First-principles data

rigid-ion Morse (force field) run on BaSrZrTiO₆ (space group Pmmm) finished: unit cell volume (10 atoms) = 134.9 Å³
PBEsol run on MnFe₂Pd₃Ni₆ (space group Pmm2) finished: unit cell volume (Z = 1) = 142.8 Å³, volume per atom = 11.90 Å³